{"formula": "YPt2Si2", "sg": "P4/nmm", "xc": "PET-MAD, by thermodynamic integration", "melting temperature from a universal interatomic potential [K]": 1872, "heat of fusion by a universal potential [kJ/mol]": 170.5, "volume change on melting (universal potential) [%]": 8.7}
{"formula": "LuVB4", "sg": "Cmmm", "xc": "PET-OMat, by thermodynamic integration", "melting temperature from a universal interatomic potential [K]": 2586, "heat of fusion by a universal potential [kJ/mol]": 321.0, "volume change on melting (universal potential) [%]": 15.4}